Cd(HF2)2 (Fddd, orthorhombic)
functional: r²SCAN
electric field gradient (EFG) V_zz at fluorine nuclei: 10.6 ×10²¹ V/m²
η_Q(F): 0.77

La7Mg (Fm-3m, cubic)
functional: r²SCAN
electric field gradient (EFG) V_zz at magnesium nuclei: 0.00 ×10²¹ V/m²

Ti8SnBi2 (C2/m, monoclinic)
functional: r²SCAN
electric field gradient (EFG) V_zz at tin nuclei: 4.38 ×10²¹ V/m²
η_Q(Sn): 0.98
electric field gradient (EFG) V_zz at bismuth nuclei: 10.6 ×10²¹ V/m²
η_Q(Bi): 0.74
Bi quadrupolar coupling constant C_Q (absolute value): 108 MHz
highest nuclear quadrupole resonance frequency of bismuth: 17.1 MHz

CaMn3O(PO4)3 (P21/m)
functional: r2SCAN+U
electric field gradient (EFG) V_zz at calcium nuclei: -3.44 ×10²¹ V/m²
η_Q(Ca): 0.51
Ca quadrupolar coupling constant C_Q (absolute value): 3.39 MHz
highest nuclear quadrupole resonance frequency of calcium: 0.707 MHz

Sr6BiAl(BO3)6 (R-3, rhombohedral)
functional: r²SCAN
electric field gradient (EFG) V_zz at strontium nuclei: -6.75 ×10²¹ V/m²
η_Q(Sr): 0.57
Sr quadrupolar coupling constant C_Q (absolute value): 49.7 MHz
highest nuclear quadrupole resonance frequency of strontium: 8.07 MHz
electric field gradient (EFG) V_zz at bismuth nuclei: -7.69 ×10²¹ V/m²
η_Q(Bi): 0.00

NaTl3Ga2I6 (C2/m)
functional: r2SCAN+rVV10
electric field gradient (EFG) V_zz at sodium nuclei: 0.085 ×10²¹ V/m²
η_Q(Na): 0.64
Na quadrupolar coupling constant C_Q (absolute value): 0.213 MHz
highest nuclear quadrupole resonance frequency of sodium: 0.114 MHz
electric field gradient (EFG) V_zz at gallium nuclei: 0.30 ×10²¹ V/m²
η_Q(Ga): 0.42

LaMg2GaGe (I4mm, tetragonal)
functional: r²SCAN
electric field gradient (EFG) V_zz at lanthanum nuclei: 5.43 ×10²¹ V/m²
η_Q(La): 0.00
La quadrupolar coupling constant C_Q (absolute value): 27.1 MHz
highest nuclear quadrupole resonance frequency of lanthanum: 5.80 MHz
electric field gradient (EFG) V_zz at magnesium nuclei: -0.62 ×10²¹ V/m²
η_Q(Mg): 0.63

Co2PS3 (P21, monoclinic)
functional: r²SCAN
electric field gradient (EFG) V_zz at phosphorus nuclei: 9.66 ×10²¹ V/m²
η_Q(P): 0.08

CaMoRuP2 (I-4m2, tetragonal)
functional: r²SCAN
electric field gradient (EFG) V_zz at calcium nuclei: -2.72 ×10²¹ V/m²
η_Q(Ca): 0.00
Ca quadrupolar coupling constant C_Q (absolute value): 2.68 MHz
highest nuclear quadrupole resonance frequency of calcium: 0.574 MHz
electric field gradient (EFG) V_zz at molybdenum nuclei: 9.15 ×10²¹ V/m²
η_Q(Mo): 0.00

Sc5W2C7 (Cmmm, orthorhombic)
functional: r²SCAN
electric field gradient (EFG) V_zz at tungsten nuclei: -42.5 ×10²¹ V/m²
η_Q(W): 0.50

Ca2Au6Zn3 (R-3c)
functional: r²SCAN
electric field gradient (EFG) V_zz at calcium nuclei: 1.08 ×10²¹ V/m²
η_Q(Ca): 0.00
Ca quadrupolar coupling constant C_Q (absolute value): 1.07 MHz
highest nuclear quadrupole resonance frequency of calcium: 0.229 MHz
electric field gradient (EFG) V_zz at zinc nuclei: 4.82 ×10²¹ V/m²
η_Q(Zn): 0.82

La5PTe5 (C2/m, monoclinic)
functional: r2SCAN+rVV10
electric field gradient (EFG) V_zz at phosphorus nuclei: 1.99 ×10²¹ V/m²
η_Q(P): 0.07

Ru2PdAl3 (P4/mmm, tetragonal)
functional: r²SCAN
electric field gradient (EFG) V_zz at ruthenium nuclei: 2.33 ×10²¹ V/m²
η_Q(Ru): 0.00
Ru quadrupolar coupling constant C_Q (absolute value): 25.9 MHz
highest nuclear quadrupole resonance frequency of ruthenium: 7.77 MHz
electric field gradient (EFG) V_zz at palladium nuclei: -7.26 ×10²¹ V/m²
η_Q(Pd): 0.00

CaScFe2Si2C (Cm, monoclinic)
functional: r²SCAN
electric field gradient (EFG) V_zz at calcium nuclei: -0.18 ×10²¹ V/m²
η_Q(Ca): 0.25
Ca quadrupolar coupling constant C_Q (absolute value): 0.179 MHz
highest nuclear quadrupole resonance frequency of calcium: 0.038 MHz
electric field gradient (EFG) V_zz at scandium nuclei: 1.23 ×10²¹ V/m²
η_Q(Sc): 0.86

ordered Ba0.5Sr0.5F2 (I41/amd, tetragonal)
functional: r²SCAN
electric field gradient (EFG) V_zz at barium nuclei: 3.03 ×10²¹ V/m²
η_Q(Ba): 0.00
Ba quadrupolar coupling constant C_Q (absolute value): 17.3 MHz
highest nuclear quadrupole resonance frequency of barium: 8.63 MHz
electric field gradient (EFG) V_zz at strontium nuclei: -0.89 ×10²¹ V/m²
η_Q(Sr): 0.00

Ag3GeF7 (Cm, monoclinic)
functional: r²SCAN
electric field gradient (EFG) V_zz at germanium nuclei: 1.34 ×10²¹ V/m²
η_Q(Ge): 0.63
Ge quadrupolar coupling constant C_Q (absolute value): 6.35 MHz
highest nuclear quadrupole resonance frequency of germanium: 1.02 MHz

K2TeBr2Cl4 (I4/m, tetragonal)
functional: r2SCAN+rVV10
electric field gradient (EFG) V_zz at bromine nuclei: 33.5 ×10²¹ V/m²
η_Q(Br): 0.00
Br quadrupolar coupling constant C_Q (absolute value): 250 MHz
highest nuclear quadrupole resonance frequency of bromine: 125 MHz
electric field gradient (EFG) V_zz at chlorine nuclei: 16.0 ×10²¹ V/m²
η_Q(Cl): 0.11

Cs2Li2SiO4 (P-1)
functional: r²SCAN
electric field gradient (EFG) V_zz at silicon nuclei: -1.83 ×10²¹ V/m²
η_Q(Si): 0.93

Sr2CuRhO6 (I4/m, tetragonal)
functional: r²SCAN
electric field gradient (EFG) V_zz at strontium nuclei: -5.18 ×10²¹ V/m²
η_Q(Sr): 0.00
Sr quadrupolar coupling constant C_Q (absolute value): 38.2 MHz
highest nuclear quadrupole resonance frequency of strontium: 6.37 MHz
electric field gradient (EFG) V_zz at copper nuclei: -4.49 ×10²¹ V/m²
η_Q(Cu): 0.00

Ta2Co3Ge (P63/mmc)
functional: r²SCAN
electric field gradient (EFG) V_zz at tantalum nuclei: -6.45 ×10²¹ V/m²
η_Q(Ta): 0.13
Ta quadrupolar coupling constant C_Q (absolute value): 494 MHz
highest nuclear quadrupole resonance frequency of tantalum: 106 MHz
electric field gradient (EFG) V_zz at cobalt nuclei: 1.37 ×10²¹ V/m²
η_Q(Co): 0.61

Tl2CdBr2Cl2 (Ama2, orthorhombic)
functional: r2SCAN+rVV10
electric field gradient (EFG) V_zz at cadmium nuclei: 1.86 ×10²¹ V/m²
η_Q(Cd): 0.55
electric field gradient (EFG) V_zz at bromine nuclei: 19.9 ×10²¹ V/m²
η_Q(Br): 0.36
Br quadrupolar coupling constant C_Q (absolute value): 149 MHz
highest nuclear quadrupole resonance frequency of bromine: 75.9 MHz

CaLa2Mg3 (P4/mmm, tetragonal)
functional: r²SCAN
electric field gradient (EFG) V_zz at calcium nuclei: -0.89 ×10²¹ V/m²
η_Q(Ca): 0.00
Ca quadrupolar coupling constant C_Q (absolute value): 0.883 MHz
highest nuclear quadrupole resonance frequency of calcium: 0.189 MHz
electric field gradient (EFG) V_zz at lanthanum nuclei: 1.14 ×10²¹ V/m²
η_Q(La): 0.00

K2Ge(OH)6 (R-3, rhombohedral)
functional: r²SCAN
electric field gradient (EFG) V_zz at hydrogen nuclei: 3.83 ×10²¹ V/m²
η_Q(H): 0.04
H quadrupolar coupling constant C_Q (absolute value): 0.265 MHz
highest nuclear quadrupole resonance frequency of hydrogen: 0.201 MHz

La7Bi2SbN2 (I4/mmm, tetragonal)
functional: r2SCAN+rVV10
electric field gradient (EFG) V_zz at bismuth nuclei: -11.3 ×10²¹ V/m²
η_Q(Bi): 0.00
Bi quadrupolar coupling constant C_Q (absolute value): 116 MHz
highest nuclear quadrupole resonance frequency of bismuth: 19.3 MHz
electric field gradient (EFG) V_zz at antimony nuclei: -0.97 ×10²¹ V/m²
η_Q(Sb): 0.00